With r²SCAN, we obtain for WC-type tantalum(III) nitride a unit cell volume of 21.54 Å³ and a number of formula units Z of 1.
With r²SCAN, we obtain for tetragonal scandium copper germanide ScCuGe$_{2}$ (No. 129) a unit cell volume of 132.6 Å³ and a number of formula units Z of 2.
Calculations on orthorhombic Co$_{8}$InSiAl$_{6}$ (No. 69) with MACE-MPA-0 (machine-learned potential) yield a unit cell volume (64 atoms) of 762.2 Å³.
With r²SCAN, we obtain for BaNiCu2 (R-3m) a unit cell volume (hexagonal axes, 12 atoms) of 246.8 Å³.